When WGeC₂ (P4̄m2, #115) is calculated with MACE-MPA-0 (machine-learned potential), the G_Hill is 65.15 GPa, the modulus of elasticity (Hill average) is 176.8 GPa, the elastic stiffness c11 is 294.2 GPa, the elastic stiffness c12 is 124.2 GPa, the elastic stiffness c13 is 181.7 GPa and the elastic stiffness c33 is 300.9 GPa.

When α-CsCl is calculated with GGA-PBEsol, the G_Hill is 10.86 GPa, the modulus of elasticity (Hill average) is 27.27 GPa, the elastic stiffness c11 is 37.63 GPa, the elastic stiffness c12 is 9.02 GPa and the elastic stiffness c44 is 9.02 GPa. In experiments on it, the shear modulus is 9.91 GPa (CsCl type, 293 K, Hill average from single-crystal constants, ultrasonic pulse), the Young's modulus is 25 GPa (cubic, 293 K, polycrystal average from single-crystal data), the C11 is 36.44 GPa (single crystal, 298 K), the C12 is 8.82 GPa (CsCl type, single crystal, 298 K) and the C44 is 8.04 GPa (CsCl type, single crystal, 298 K).